DFT results

crystal & space group & theory & result \\
\hline
MgZrAgIn & Pmmm & r²SCAN & Zr quadrupolar coupling constant C$_Q$ (absolute value) 16.5 MHz; position of the highest-frequency peak in the zirconium NQR spectrum 4.38 MHz; main component V$_{zz}$ of the EFG tensor at Ag 5.69 ×10²¹ V/m²; EFG asymmetry parameter η at the Ag site 0.63; main component V$_{zz}$ of the EFG tensor at In 16.1 ×10²¹ V/m²; EFG asymmetry parameter η at the In site 0.13 \\
C14H18Br4GeN2 & C2/m & r2SCAN+rVV10 & Ge quadrupolar coupling constant C$_Q$ (absolute value) 10.6 MHz; position of the highest-frequency peak in the germanium NQR spectrum 1.75 MHz; main component V$_{zz}$ of the EFG tensor at Br 45.9 ×10²¹ V/m²; EFG asymmetry parameter η at the Br site 0.10; Br quadrupolar coupling constant C$_Q$ (absolute value) 343 MHz; position of the highest-frequency peak in the bromine NQR spectrum 172 MHz \\
Mn$_2$ZnIn & P4/mmm & r²SCAN & Zn quadrupolar coupling constant C$_Q$ (absolute value) 9.92 MHz; position of the highest-frequency peak in the zinc NQR spectrum 2.98 MHz; main component V$_{zz}$ of the EFG tensor at In 6.45 ×10²¹ V/m²; EFG asymmetry parameter η at the In site 0.69; In quadrupolar coupling constant C$_Q$ (absolute value) 120 MHz; position of the highest-frequency peak in the indium NQR spectrum 19.3 MHz \\
RbMnPaS$_3$ & Cmcm & r2SCAN+rVV10 & Mn quadrupolar coupling constant C$_Q$ (absolute value) 46.0 MHz; position of the highest-frequency peak in the manganese NQR spectrum 12.6 MHz \\
Zn$_2$TiON$_2$ & Cmc2$_1$ & r²SCAN & Ti quadrupolar coupling constant C$_Q$ (absolute value) 21.2 MHz; position of the highest-frequency peak in the titanium NQR spectrum 4.37 MHz; main component V$_{zz}$ of the EFG tensor at O 0.96 ×10²¹ V/m²; EFG asymmetry parameter η at the O site 0.19; O quadrupolar coupling constant C$_Q$ (absolute value) 0.595 MHz; position of the highest-frequency peak in the oxygen NQR spectrum 0.177 MHz \\
K2SrMgCl6 & P21/c & r2SCAN+rVV10 & Sr quadrupolar coupling constant C$_Q$ (absolute value) 3.92 MHz; position of the highest-frequency peak in the strontium NQR spectrum 0.610 MHz; main component V$_{zz}$ of the EFG tensor at Mg 0.185 ×10²¹ V/m²; EFG asymmetry parameter η at the Mg site 0.40; Mg quadrupolar coupling constant C$_Q$ (absolute value) 0.888 MHz; position of the highest-frequency peak in the magnesium NQR spectrum 0.259 MHz \\
Ta$_2$Pd$_9$Al & P4/mmm & r²SCAN & Al quadrupolar coupling constant C$_Q$ (absolute value) 0.178 MHz; position of the highest-frequency peak in the aluminum NQR spectrum 0.053 MHz \\
Mg2ZnSn & P4/mmm & r²SCAN & Zn quadrupolar coupling constant C$_Q$ (absolute value) 2.93 MHz; position of the highest-frequency peak in the zinc NQR spectrum 0.879 MHz; main component V$_{zz}$ of the EFG tensor at Sn -10.6 ×10²¹ V/m²; EFG asymmetry parameter η at the Sn site 0.00 \\
ScRuSn2 & I4/mmm & r²SCAN & Ru quadrupolar coupling constant C$_Q$ (absolute value) 4.72 MHz; position of the highest-frequency peak in the ruthenium NQR spectrum 1.42 MHz \\
TaGa$_2$Al & I4/mmm & r²SCAN & Ga quadrupolar coupling constant C$_Q$ (absolute value) 16.4 MHz; position of the highest-frequency peak in the gallium NQR spectrum 8.21 MHz; main component V$_{zz}$ of the EFG tensor at Al 4.58 ×10²¹ V/m²; EFG asymmetry parameter η at the Al site 0.00; Al quadrupolar coupling constant C$_Q$ (absolute value) 16.2 MHz; position of the highest-frequency peak in the aluminum NQR spectrum 4.87 MHz \\
SrLaPt & P4/mmm & r²SCAN & La quadrupolar coupling constant C$_Q$ (absolute value) 42.5 MHz; position of the highest-frequency peak in the lanthanum NQR spectrum 9.10 MHz \\
Ba2Zn3AlSn4 & P-4m2 & r²SCAN & Al quadrupolar coupling constant C$_Q$ (absolute value) 4.65 MHz; position of the highest-frequency peak in the aluminum NQR spectrum 1.39 MHz \\